Simulation summary

Formula	Space group	System	Theory	Result
GaZrHf2	P4/mmm	-	r2SCAN meta-GGA	absorption cross section per unit volume of a small sphere in water from 400 to 700 nm 14 μm²/μm³; absorption cross section per unit volume of a small sphere in water from 700 to 1350 nm 3.9 μm²/μm³
MgPb2SSe2	Imm2	+0.75% axial strain in the [100] direction	r2SCAN meta-GGA	lowest zone-center optical phonon frequency (negative if imaginary) -31.67 cm-1; average ε_∞ 11.16; static refractive index n(0) averaged over directions 3.341